GaTaMnC in #164; HSE06 (remark: doubtful); conventional cell volume (Z = 2) 106.4 Å³; volume per atom 13.30 Å³
Mo₂S₃Se in #25; PET-MAD-S 1.6+D3(BJ) (machine-learned potential); conventional cell volume 221.4 Å³; number of formula units Z 2
Ir2CuTa in Fm-3m; PBEsol; conventional cell volume (16 atoms) 229.4 Å³; volume per atom 14.34 Å³
ZrZnO₃ in #161; PBEsol; conventional cell volume (hexagonal axes, Z = 6) 347.2 Å³; volume per atom 11.57 Å³
SnCs₂I₂Cl₂ in #139; HSE06; conventional cell volume 614.2 Å³; number of formula units Z 2; volume per atom 43.87 Å³
Co₂ZrSi₂ in #139; r2SCAN; conventional cell volume (10 atoms) 132.8 Å³; volume per atom 13.28 Å³
BiSrO₃ in #14; HSE06; conventional cell volume (Z = 4) 307.2 Å³
Al₄Au₅Ir₉Mn₈ in #123; r2SCAN; conventional cell volume (26 atoms) 379.3 Å³